First-principles data

Within DFT (r2SCAN), BiCu<sub>3</sub>S<sub>4</sub> (space group Pmn2<sub>1</sub>, #31) is found to have a unit cell volume of 322.5 Å³ and a number of formula units Z of 2.

Within DFT-PBEsol, BCCo<sub>2</sub>Pt<sub>2</sub>Y<sub>4</sub> (space group I4/mmm, #139) is found to have a cell volume V of 349.9 Å³, a number of atoms in the cell of 20 and a volume per atom of 17.50 Å³.